Computed values

compound & symmetry & system & method & result \\
\hline
FeY5Te4 & I4/m & - & PBEsol+DMFT & electronic heat capacity coefficient γ 28.26 mJ/(mol K²) \\
Mn4ZnO8 & R-3m & - & r²SCAN & energy above hull 101 meV/atom; cohesive energy 4.75 eV/atom; states at Fermi level 0.17 per eV per atom; unenhanced Sommerfeld coefficient 5.1 mJ/(mol K²); density 4.77 g/cm³ \\
Al6CuRu5 & Immm & - & r²SCAN & energy above hull 0.0 meV/atom; cohesive energy 5.45 eV/atom; states at Fermi level 0.40 per eV per atom; unenhanced Sommerfeld coefficient 11.3 mJ/(mol K²); density 7.66 g/cm³ \\
CuMg2Y2 & Ibam & - & r²SCAN & energy above hull 78 meV/atom; cohesive energy 3.20 eV/atom; states at Fermi level 0.69 per eV per atom; unenhanced Sommerfeld coefficient 8.10 mJ/(mol K²); density 3.98 g/cm³ \\
TiBiSbO6 & P312 & - & r²SCAN & vibrational entropy (50 K) 18.0 J/(mol K); vibrational entropy (100 K) 54.0 J/(mol K); vibrational entropy (200 K) 124.2 J/(mol K); vibrational entropy (298 K) 186.3 J/(mol K); vibrational entropy (600 K) 321.3 J/(mol K); vibrational entropy (1000 K) 430.2 J/(mol K) \\
Ir3RhCa2 & R-3m & - & r²SCAN & energy above hull 8 meV/atom; cohesive energy 5.68 eV/atom; states at Fermi level 0.72 per eV per atom; unenhanced Sommerfeld coefficient 10.14 mJ/(mol K²); density 11.86 g/cm³; formation energy with spin-orbit coupling -0.519 eV/atom \\
Mo3Ta4Ti4 & C2/m & - & r²SCAN & energy above hull 56 meV/atom; cohesive energy 6.19 eV/atom; states at Fermi level 0.97 per eV per atom; unenhanced Sommerfeld coefficient 25.3 mJ/(mol K²); density 10.75 g/cm³; formation energy with spin-orbit coupling -0.064 eV/atom \\
Ga2Ag5Mg4 & P2/m & - & r²SCAN & energy above hull 50 meV/atom; cohesive energy 2.56 eV/atom; states at Fermi level 0.26 per eV per atom; unenhanced Sommerfeld coefficient 6.8 mJ/(mol K²); density 6.45 g/cm³ \\
Ag2Pd5Sc & I4/mmm & - & r²SCAN & energy above hull 0.0 meV/atom; cohesive energy 4.26 eV/atom; states at Fermi level 0.39 per eV per atom; unenhanced Sommerfeld coefficient 7.36 mJ/(mol K²); density 10.36 g/cm³ \\
InPt2Ba5 & Immm & - & r²SCAN & energy above hull 80 meV/atom; cohesive energy 3.60 eV/atom; states at Fermi level 0.87 per eV per atom; unenhanced Sommerfeld coefficient 16.32 mJ/(mol K²); density 6.28 g/cm³; formation energy with spin-orbit coupling -0.573 eV/atom \\
rhombohedral LaOF & - & - & r²SCAN & isochoric heat capacity (50 K) 11.1 J/(mol K); isochoric heat capacity (100 K) 32.4 J/(mol K); isochoric heat capacity (200 K) 56.4 J/(mol K); isochoric heat capacity (298 K) 65.1 J/(mol K); isochoric heat capacity (600 K) 72.0 J/(mol K); isochoric heat capacity (1000 K) 73.8 J/(mol K) \\
AuMnAsO & P4/nmm & - & r²SCAN & energy above hull 283 meV/atom; cohesive energy 3.79 eV/atom; states at Fermi level 0.40 per eV per atom; unenhanced Sommerfeld coefficient 3.80 mJ/(mol K²); density 7.65 g/cm³; formation energy with spin-orbit coupling -0.713 eV/atom \\
AlKTe2 & I4/mcm & - & first-order quasi-harmonic phonons in HSE06 (with r2SCAN's k-mesh correction) & Reuss bulk modulus at 300 K by HSE06 15.9 GPa; mean linear thermal expansion at 300 K by HSE06 30.2 10⁻⁶/K; mean Grüneisen parameter at 300 K by HSE06 1.36; heat capacity at constant pressure at 300 K by HSE06 98.4 J/(mol K); thermal pressure coefficient at 300 K by HSE06 1.62 MPa/K; volume at 300 K with vibrations by HSE06 33.80 Å³ per atom \\
SrPt5Sb2 & Immm & - & r²SCAN & energy above hull 107 meV/atom; cohesive energy 4.93 eV/atom; states at Fermi level 0.67 per eV per atom; unenhanced Sommerfeld coefficient 12.72 mJ/(mol K²); density 13.49 g/cm³; formation energy with spin-orbit coupling -0.477 eV/atom \\
FeS2I & C2/m & +4.5% biaxial strain in the (001) plane, other dimensions held & PBEsol+DMFT & electronic heat capacity coefficient γ 15.564 mJ/(mol K²) \\
Ag5Mg7La & Imm2 & - & r²SCAN & energy above hull 28 meV/atom; cohesive energy 2.51 eV/atom; states at Fermi level 0.54 per eV per atom; unenhanced Sommerfeld coefficient 16.4 mJ/(mol K²); density 5.22 g/cm³ \\
Ta2Sr3O8 & C2/c & - & r²SCAN & vibrational entropy (50 K) 22 J/(mol K); vibrational entropy (100 K) 79 J/(mol K); vibrational entropy (200 K) 191 J/(mol K); vibrational entropy (298 K) 285 J/(mol K); vibrational entropy (600 K) 482 J/(mol K); vibrational entropy (1000 K) 641 J/(mol K) \\
BaFeSi3 & I4mm & (100) surface, 6.4 Å film & PBEsol+DMFT & electronic heat capacity coefficient γ 37.130 mJ/(mol K²) \\
Ga3ScY & Cmcm & - & r²SCAN & energy above hull 9 meV/atom; cohesive energy 4.06 eV/atom; states at Fermi level 0.44 per eV per atom; unenhanced Sommerfeld coefficient 5.25 mJ/(mol K²); density 5.54 g/cm³ \\
Nb2AuSe4 & P3m1 & - & r2SCAN+rVV10 & energy above hull 116 meV/atom; cohesive energy 4.77 eV/atom; states at Fermi level 0.48 per eV per atom; unenhanced Sommerfeld coefficient 7.98 mJ/(mol K²); density 7.81 g/cm³; formation energy with spin-orbit coupling -0.740 eV/atom \\
Rb3BS3 & P2_1/c & - & r2SCAN+rVV10 & vibrational entropy (50 K) 50.4 J/(mol K); vibrational entropy (100 K) 116.9 J/(mol K); vibrational entropy (200 K) 205.1 J/(mol K); vibrational entropy (298 K) 263.9 J/(mol K); vibrational entropy (600 K) 377.3 J/(mol K); vibrational entropy (1000 K) 464.1 J/(mol K) \\
RuB & P6_3/mmc & - & r²SCAN & lowest optical phonon at the zone centre (negative if imaginary) 148.6 cm⁻¹; mean linear thermal expansion coefficient at 300 K 5.863 10⁻⁶/K; thermal expansion coefficient across the c axis at 300 K 6.209 10⁻⁶/K; thermal expansion coefficient along the c axis at 300 K 5.170 10⁻⁶/K; mean Grüneisen parameter at 300 K 1.787; heat capacity at constant pressure at 300 K 38.72 J/(mol K) \\
PdSn3 with 1/8 of the Pd sublattice occupied by Zn & - & - & r²SCAN & volume change on forming from the elements -4.84 %; heat of formation -0.250 eV/atom; energy above competing phases 0.026 eV/atom \\
Fe2CoMn3 & P2/m & at 8 GPa & PBEsol+DMFT & electronic heat capacity coefficient γ 35.520 mJ/(mol K²) \\
double perovskite ReLuBa2O6 & - & - & r²SCAN & energy above hull 0.0 meV/atom; cohesive energy 6.23 eV/atom; states at Fermi level 0.43 per eV per atom; unenhanced Sommerfeld coefficient 10.0 mJ/(mol K²); density 8.48 g/cm³; formation energy with spin-orbit coupling -2.931 eV/atom \\
Ag9Ti & C2/m & - & r²SCAN & energy above hull 56 meV/atom; cohesive energy 3.01 eV/atom; states at Fermi level 0.40 per eV per atom; unenhanced Sommerfeld coefficient 9.3 mJ/(mol K²); density 9.83 g/cm³ \\
CrBiSbO6 & P4_2nm & - & r2SCAN+U & isochoric heat capacity (50 K) 24.3 J/(mol K); isochoric heat capacity (100 K) 68.4 J/(mol K); isochoric heat capacity (200 K) 136.8 J/(mol K); isochoric heat capacity (298 K) 173.7 J/(mol K); isochoric heat capacity (600 K) 208.8 J/(mol K); isochoric heat capacity (1000 K) 218.7 J/(mol K) \\
V3O2F5 & Immm & - & r2SCAN+U & isochoric heat capacity (50 K) 25 J/(mol K); isochoric heat capacity (100 K) 73 J/(mol K); isochoric heat capacity (200 K) 154 J/(mol K); isochoric heat capacity (298 K) 195 J/(mol K); isochoric heat capacity (600 K) 233 J/(mol K); isochoric heat capacity (1000 K) 243 J/(mol K) \\
IrRh2Zr3 & Cmmm & - & r²SCAN & energy above hull 95 meV/atom; cohesive energy 6.67 eV/atom; states at Fermi level 0.89 per eV per atom; unenhanced Sommerfeld coefficient 12.60 mJ/(mol K²); density 10.49 g/cm³; formation energy with spin-orbit coupling -0.822 eV/atom \\
BiAu3Ba & C2/m & - & r2SCAN+rVV10 & energy above hull 74 meV/atom; cohesive energy 3.73 eV/atom; states at Fermi level 0.30 per eV per atom; unenhanced Sommerfeld coefficient 3.60 mJ/(mol K²); density 12.01 g/cm³; formation energy with spin-orbit coupling -0.463 eV/atom \\
LaCa2Ba & P4/mmm & - & r²SCAN & energy above hull 65 meV/atom; cohesive energy 2.47 eV/atom; states at Fermi level 0.95 per eV per atom; unenhanced Sommerfeld coefficient 8.92 mJ/(mol K²); density 3.16 g/cm³ \\
TcSi15N32 & R-3 & - & harmonic phonons (r2SCAN, with PBEsol+U's Born charges) & ratio of the lowest phonon gap's upper edge to its lower (1 if there is no gap) by r2SCAN 1.11; zero-point energy by r2SCAN 120.3 meV per atom; vibrational entropy at 298 K by r2SCAN 312 J/(mol K); harmonic heat capacity at 298 K by r2SCAN 581 J/(mol K) \\